Computed values

## LiYPdSn (F-43m)
PBEsol results
cell volume: 294.2 Å³
number of atoms in the cell: 16

## molybdenum diphosphide (MoP₂) (Cmc2₁)
PBEsol results
cell volume (12 atoms): 172.8 Å³

## thortveitite-type indium disilicate
MACE-MPA-0 (machine-learned potential) results
cell volume: 273.7 Å³
number of formula units Z: 2
volume per atom: 12.44 Å³

## manganese sulfate (MnSO₄) (C2/c)
SevenNet-0 (machine-learned potential) results
remark: not the ground state
cell volume: 344.3 Å³
number of formula units Z: 4

## W₂VSi₂Ge (Cmmm)
MACE-MPA-0 (machine-learned potential) results
cell volume: 173.8 Å³
number of formula units Z: 2

## delta-WN (P-6m2)
PBEsol results
cell volume: 20.12 Å³
number of formula units Z: 1
volume per atom: 10.06 Å³

## Pt2SiP2Se (Pca21)
r2SCAN+rVV10 results
cell volume (24 atoms): 396.5 Å³

## Mg2AgInSe4 (Cm)
WC results
cell volume (Z = 2): 434.6 Å³